Calculated properties

* tetragonal PtAu [P4/nmm, tetragonal]: optB88-vdW volume of the conventional unit cell (Z = 2) 67.57 Å³
* monoclinic CsBaSbSe4 [P2_1/m, monoclinic]: r²SCAN+rVV10 volume of the conventional unit cell (14 atoms) 505.1 Å³
* tetragonal TiAu4 [I4/m, tetragonal]: DFT (LDA) volume of the conventional unit cell 163.4 Å³, number of formula units Z 2
* Cs2MgPbSe4 [I-42m]: DFT-PBEsol volume of the conventional unit cell (16 atoms) 518.0 Å³, volume per atom 32.38 Å³
* LiAgHgSiSe4 [Pc]: DFT-PBEsol volume of the conventional unit cell (Z = 2) 391.7 Å³
* monoclinic TiB2 [C2/m, monoclinic]: DFT-r2SCAN volume of the conventional unit cell 218.2 Å³, number of formula units Z 8
* tetragonal SnSi2CGe2 [I-4m2, tetragonal]: DFT (LDA) volume of the conventional unit cell 224.0 Å³, number of formula units Z 2
* Mg2Rh2P [P4/mbm]: DFT-PBEsol volume of the conventional unit cell (Z = 2) 155.8 Å³
* hexagonal SrPt2Zn3 [P6/mmm, hexagonal]: DFT-r2SCAN volume of the conventional unit cell 110.0 Å³, number of formula units Z 1, volume per atom 18.33 Å³
* In2SiF6 [Fm-3m]: r²SCAN+rVV10 volume of the conventional unit cell 580.3 Å³, number of formula units Z 4
* orthorhombic Os2BC3 [Fmm2, orthorhombic]: DFT-r2SCAN volume of the conventional unit cell 475.1 Å³, number of atoms in the cell 48, volume per atom 9.899 Å³
* monoclinic SbGa3NAs3 [Pm, monoclinic]: OFR2 volume of the conventional unit cell (8 atoms) 165.1 Å³
* tetragonal In2GaAlAs4 [P-4m2, tetragonal]: DFT (LDA) volume of the conventional unit cell (8 atoms) 197.9 Å³
* tetragonal GeSn3O8 [P-4m2, tetragonal]: rigid-ion Morse (force field) volume of the conventional unit cell 149.9 Å³, number of formula units Z 1
* alpha-MnSO4: PET-OMat-S+D3(BJ) (machine-learned potential) volume of the conventional unit cell 292.1 Å³, number of atoms in the cell 24
* rhombohedral ZnGeO3 [R32, rhombohedral]: DFT-PBEsol volume of the conventional unit cell (hexagonal axes) 295.8 Å³, number of formula units Z 6
* monoclinic PdICl [Pc, monoclinic]: rev-vdW-DF2 volume of the conventional unit cell (6 atoms) 161.5 Å³
* VPdTe4 [Cm]: r²SCAN+D3(BJ) volume of the conventional unit cell 305.1 Å³, number of atoms in the cell 12
* Pb5C4Ge [Cm]: DFT-PBEsol volume of the conventional unit cell 412.4 Å³, number of atoms in the cell 20
* monoclinic Ta4Ni3PtB4 [Pm, monoclinic]: DFT-r2SCAN volume of the conventional unit cell 135.8 Å³, number of atoms in the cell 12, volume per atom 11.32 Å³
* tetragonal Sc4CoZn3 [P4/mmm, tetragonal]: DFT-r2SCAN volume of the conventional unit cell (Z = 1) 142.2 Å³
* tetragonal SrRhPdP2 [I-4m2, tetragonal]: r²SCAN+rVV10 volume of the conventional unit cell (10 atoms) 168.6 Å³
* hexagonal BaS [P6_3/mmc, hexagonal]: MACE-MPA-0 (machine-learned potential) volume of the conventional unit cell 134.4 Å³, number of atoms in the cell 4
* rhombohedral Sc2MnNi3 [R-3m, rhombohedral]: DFT-r2SCAN volume of the conventional unit cell (hexagonal axes, 18 atoms) 255.2 Å³, volume per atom 14.18 Å³